Calculated properties

Compound & Space group & System & Method & Result \\
\hline
double perovskite barium manganese tungstate & - & - & r²SCAN+U & field gradient's asymmetry (W) 0.00; field gradient Vzz (O) 2.14 ×10²¹ V/m²; field gradient's asymmetry (O) 0.00; quadrupole coupling size (O) 1.33 MHz; highest NQR line (O) 0.398 MHz \\
thallium lanthanum chromium oxide TlLaCr2O8 & P4/nnc & - & r2SCAN & electron mass (in the ab plane) 3.4 m_e; electron mass (along c) 3.2 m_e \\
Y2RuPtAl4 intermetallic & Amm2 & - & r2SCAN & elastic constant (C11) 148 GPa; elastic constant (C12) 97.7 GPa; elastic constant (C13) 52.6 GPa; elastic constant (C22) 186 GPa; elastic constant (C23) 68.3 GPa; elastic constant (C33) 124 GPa \\
C16H8N4 & P21/c & - & r²SCAN+rVV10 & energy above hull 304 meV/atom; cohesive energy 5.60 eV/atom; density 1.52 g/cm³ \\
La8GeSe3S4 & R-3m & - & r²SCAN+rVV10 & volume 27.0 Å³/atom \\
lanthanum platinum indium boride La2Pt6InB & R-3m & - & r2SCAN & states at Fermi level with spin-orbit coupling 0.20 per eV per atom \\
(C16H17ONSe)(C16H17O2N) & P1 & (0 0 1) slab & r²SCAN+D4 & surface energy 0.15 J/m2 \\
rock-salt RbH & Fm-3m & - & r²SCAN+rVV10 & highest phonon frequency 766 cm-1; highest longitudinal phonon frequency at gamma 766 cm-1; mean phonon frequency 322 cm-1; Debye temperature of the mean phonon frequency 618 K; widest phonon gap 376 cm-1; zero point energy 59.9 meV/atom \\